Calculated properties

Formula	Space group	Method	Result
CsLiO	P63/mmc	optB88-vdW	unit-cell volume (Z = 2) 107.2 Å³
CuZn$_{2}$ScO$_{4}$	P-3m1	r2SCAN	cell volume V (8 atoms) 98.00 Å³